When lanthanum iron bromide (La6FeBr10) (No. 76) is calculated with r2SCAN meta-GGA, the r2SCAN gap without the coupling is 0.84 eV.
When p-type transport in anti-Ruddlesden-Popper Sr4P2O (No. 139) is calculated with HSE06 with spin–orbit coupling, the highest power factor over relaxation time (300 K) is 14 ×10¹⁰ W/(m K² s), the highest power factor over relaxation time (600 K) is 34 ×10¹⁰ W/(m K² s) and the highest power factor over relaxation time (900 K) is 51 ×10¹⁰ W/(m K² s).
When Cm2PoS2 (No. 164) is calculated with r²SCAN+rVV10, the electron density of states mass is 1.9 m_e, the effective density of conduction states at 300 K is 6.4e+19 per cm³, the distance to the next conduction band of its spin is 0.30 eV, the hole mass is 1.1 m_e, the hole density of states mass is 1.9 m_e and the effective density of valence states at 300 K is 6.5e+19 per cm³.
When the Ba-Au-Sn compound Ba2AuSn3 (No. 69) is calculated with r2SCAN meta-GGA, the states at the Fermi level per eV per atom of its element (Ba 5d) is 0.26, the states at the Fermi level per eV per atom of its element (Au 5d) is 0.034, the states at the Fermi level per eV per atom of its element (Sn 5s) is 0.012 and the states at the Fermi level per eV per atom of its element (Sn 5p) is 0.20.
When F_{i} in AgCuInGaTe4 (No. 82) is calculated with a hydrogen-like model (on r²SCAN+rVV10's band mass) (remark: a hydrogen-like estimate), the defect's acceptor level, above the valence-band top is 0.03 eV and the defect's deepest level, from the nearer band edge is 0.03 eV.
We ran rev-vdW-DF2 on Ge3Pb11 (No. 160) and found that its density of states within about 0.4 eV of the Fermi level is 0.315 states/eV per atom.
We ran PBEsol+DMFT on Pd3Ni13 (P-6m2) (at 5 GPa) and found that its largest lasting moment of a d shell in the paramagnet is 0.394 μB, its largest instantaneous moment of a d shell is 1.045 μB and its mass enhancement of the quasiparticles is 2.395.
We ran r²SCAN+rVV10 on a (311)-oriented surface of europium(II) bromide (EuBr2) (No. 205) (remark: perhaps lowered by a distortion) and found that its surface energy is 0.4 J/m2.
We ran r²SCAN with HSE06 band edges on Ru on Si(001) and found that its electron barrier is 0.577 eV and its hole barrier is 0.542 eV. Measurements on Ru on Si find a Schottky barrier for electrons of 0.76 eV (300 K, n-type; average where reported values spread).
We ran r²SCAN+rVV10 on CsAuAsS3 (No. 12) and found that its electrons per atom (filled shells, As 4p) is 2.9, its electrons per atom (filled shells, S 3p) is 4.6 and its band centre from the valence band top (filled shells, S 3p) is -2.18 eV.
When the La-Ag-Al compound LaAgAl (No. 44) is calculated with r2SCAN meta-GGA, the plasma frequency is 2.62 eV, the rms Fermi velocity is 3.51 ×10⁵ m/s, the resistivity times mean free path is 27.5 ×10⁻¹⁶ Ω m², the lowest plasma frequency is 2.41 eV, the highest plasma frequency is 2.89 eV and the resistivity times mean free path along best axis is 24.5 ×10⁻¹⁶ Ω m².
When Al2GeO5 (Cmcm) is calculated with r2SCAN meta-GGA, the field gradient Vzz (Al) is -1.29 ×10²¹ V/m², the field gradient's asymmetry (Al) is 0.52, the quadrupole coupling size (Al) is 4.56 MHz, the highest NQR line (Al) is 1.30 MHz, the field gradient Vzz (Ge) is 5.21 ×10²¹ V/m² and the field gradient's asymmetry (Ge) is 0.44.
When a (11-20)-oriented surface of La-Pd compound La3Pd4 (No. 148) (outermost layer La, subsurface Pd) is calculated with r2SCAN meta-GGA, the work function is 2.6 eV.
We ran r²SCAN-L on barium platinum oxide (Ba2PtO4) (No. 55) and found that its calculated smallest direct gap is 0.725 eV.
When R-3m Sb(0001) on F-43m GaSb(111)A is calculated with r²SCAN+rVV10 (remark: this method failed a lab check: work of separation), the work of separation is 0.61 J/m².
We ran r2SCAN meta-GGA on magnesium cadmium sulfide (MgCd2S3) (No. 44) (300 K) and found that its frequency below which heat is carried in 100 nm grains (50%) is 49 cm-1 and its frequency below which heat is carried in 100 nm grains (90%) is 135 cm-1.
We ran r2SCAN meta-GGA on CaGe3Se4 (No. 6) and found that its hydrostatic bulk modulus is 34.8 GPa.
When omega-phase zirconium (600 K) is calculated with r2SCAN meta-GGA, the median free path (heat carriers) is 13 nm, the median speed (heat carriers) is 2.5 km/s and the median lifetime (heat carriers) is 4.9 ps.
We ran r2SCAN meta-GGA on Er2Mg2Ru (I4/mmm) and found that its plasma frequency is 4.63 eV, its rms Fermi velocity is 6.44 ×10⁵ m/s, its resistivity times mean free path is 15.5 ×10⁻¹⁶ Ω m², its lowest plasma frequency is 4.29 eV, its highest plasma frequency is 5.25 eV and its resistivity times mean free path along best axis is 11.6 ×10⁻¹⁶ Ω m².
When the Zr-Ga compound ZrGa3 (No. 139) is calculated with GGA-PBEsol, the density of states within about 0.2 eV of the Fermi level is 0.278 states/eV per atom, the mean Fermi velocity is 7.339 10⁵ m/s, the shear modulus (Hill average) is 81.77 GPa, the Young's modulus (Hill average) is 196.9 GPa, the elastic constant C11 is 198.5 GPa and the elastic constant C12 is 96.82 GPa.
When BaSrIn2P2 (Imma) is calculated with optB86b-vdW (remark: doubtful: it includes the strain energy of another functional's geometry), the formation energy is -0.7 eV/atom.
We ran r2SCAN meta-GGA on samsonite (Ag4MnSb2S6) and found that its rms displacement along one axis at 0 K (Ag) is 0.056 Å, its rms displacement along one axis at 0 K (Mn) is 0.054 Å, its rms displacement along one axis at 0 K (Sb) is 0.041 Å and its rms displacement along one axis at 0 K (S) is 0.055 Å.
When ScHfTaO6 (P-31c) is calculated with DD-r²SCANH, the calculated smallest direct gap is 6.016 eV.
We ran r2SCAN meta-GGA on mercury molybdenum oxide (Hg2Mo2O7) (No. 2) and found that its elastic constant (C44) is 12.1 GPa, its elastic constant (C55) is 57.7 GPa, its elastic constant (C66) is 30.0 GPa, its elastic constant (C14) is -11.7 GPa, its elastic constant (C15) is 28.7 GPa and its elastic constant (C16) is 2.4 GPa.